DFT results

## CaLiP (Pnma, #62), Hᵢ
the study of a defect in DD-RSH-CAM (with r²SCAN's lattice and size correction) results
defect's acceptor level by DD-RSH-CAM, above the valence-band top: 1.01 eV
defect's deepest level by DD-RSH-CAM, from the nearer band edge: 1.01 eV
interstitial hydrogen's donor level below the conduction-band bottom, by DD-RSH-CAM: 1.25 eV
formation energy of interstitial H⁺ at the valence-band top, from H2 gas, by DD-RSH-CAM: 0.55 eV

## IrO₆Y₃ (R3̄, #148), Mg_Ir
the study of a defect in DD-RSH-CAM (with r²SCAN's lattice and size correction) results
defect's acceptor level by DD-RSH-CAM, above the valence-band top: 1.40 eV
defect's deepest level by DD-RSH-CAM, from the nearer band edge: 1.40 eV